crystal	space group	case	functional	result
Al8W	I4/mmm	biaxial ε∥ = +2%, (001) plane	DFT-LDA	density of states within about 0.2 eV of the Fermi level 0.467 states/eV per atom; energy relative to the unstrained cell 5.978 meV/atom; mean in-plane stress, positive in tension 2.806 GPa
Zr5HfS6	P-62m	-	r²SCAN	formation energy -1.57 eV/atom
RhNb2Ti5	Fmm2	-	r²SCAN	wavelength (dip in reflectance) 400 nm; reflectance (dip in reflectance) 51 %
RuYCa2O6	Pc	-	HSE	calculated band gap 2.89 eV